{"compound": "TiW3", "space_group": "P4/mmm", "method": "r²SCAN", "Ti RMS displacement per axis at 0 K [Å]": 0.038, "W RMS displacement per axis at 0 K [Å]": 0.026}
{"compound": "ordered Hg0.25Zn0.75S", "space_group": "Pmn2_1", "method": "r²SCAN", "Hg RMS displacement per axis at 0 K [Å]": 0.043, "Zn RMS displacement per axis at 0 K [Å]": 0.048, "S RMS displacement per axis at 0 K [Å]": 0.050}
{"compound": "alpha-CuNb2O6", "method": "r²SCAN", "Cu RMS displacement per axis at 0 K [Å]": 0.042, "Nb RMS displacement per axis at 0 K [Å]": 0.033, "O RMS displacement per axis at 0 K [Å]": 0.055}
{"compound": "BaMn2P2", "space_group": "I4/mmm", "method": "r²SCAN", "Ba RMS displacement per axis at 0 K [Å]": 0.042, "Mn RMS displacement per axis at 0 K [Å]": 0.045, "P RMS displacement per axis at 0 K [Å]": 0.051}
{"compound": "Cu2MnGaSe4", "space_group": "I-4", "method": "r²SCAN", "Cu RMS displacement per axis at 0 K [Å]": 0.052, "Mn RMS displacement per axis at 0 K [Å]": 0.050, "Ga RMS displacement per axis at 0 K [Å]": 0.045, "Se RMS displacement per axis at 0 K [Å]": 0.044}
{"compound": "InSiTe3", "space_group": "P-31m", "method": "r2SCAN+rVV10", "In RMS displacement per axis at 0 K [Å]": 0.046, "Si RMS displacement per axis at 0 K [Å]": 0.051, "Te RMS displacement per axis at 0 K [Å]": 0.042}
{"compound": "CuMnAsS4", "space_group": "Imma", "method": "r²SCAN", "Cu RMS displacement per axis at 0 K [Å]": 0.049, "Mn RMS displacement per axis at 0 K [Å]": 0.044, "As RMS displacement per axis at 0 K [Å]": 0.046, "S RMS displacement per axis at 0 K [Å]": 0.052}
{"compound": "half-Heusler LuNiBi", "space_group": "F-43m", "method": "r²SCAN", "Lu RMS displacement per axis at 0 K [Å]": 0.032, "Ni RMS displacement per axis at 0 K [Å]": 0.043, "Bi RMS displacement per axis at 0 K [Å]": 0.030}
{"compound": "BiCoSbO6", "space_group": "P4_2nm", "method": "r2SCAN+U", "Bi RMS displacement per axis at 0 K [Å]": 0.026, "Co RMS displacement per axis at 0 K [Å]": 0.039, "Sb RMS displacement per axis at 0 K [Å]": 0.029, "O RMS displacement per axis at 0 K [Å]": 0.056}
{"compound": "Pd5InP", "space_group": "P4/mmm", "method": "r²SCAN", "Pd RMS displacement per axis at 0 K [Å]": 0.036, "In RMS displacement per axis at 0 K [Å]": 0.036, "P RMS displacement per axis at 0 K [Å]": 0.046}
{"compound": "Ba2Cu2NiF12", "space_group": "P-1", "method": "r2SCAN+U", "Ba RMS displacement per axis at 0 K [Å]": 0.040, "Cu RMS displacement per axis at 0 K [Å]": 0.039, "Ni RMS displacement per axis at 0 K [Å]": 0.040, "F RMS displacement per axis at 0 K [Å]": 0.063}
{"compound": "juangodoyite Na2Cu(CO3)2", "method": "r²SCAN", "Na RMS displacement per axis at 0 K [Å]": 0.069, "Cu RMS displacement per axis at 0 K [Å]": 0.044, "C RMS displacement per axis at 0 K [Å]": 0.054, "O RMS displacement per axis at 0 K [Å]": 0.064}
{"compound": "PtSn4", "space_group": "Ccce", "method": "r²SCAN", "Pt RMS displacement per axis at 0 K [Å]": 0.033, "Sn RMS displacement per axis at 0 K [Å]": 0.040}